DFT results

NiPd$_2$Hg$_2$Al$_2$ intermetallic (space group Cmmm) by DFT-r2SCAN => volume of the conventional unit cell (14 atoms) 222.2 Å³, volume per atom 15.87 Å³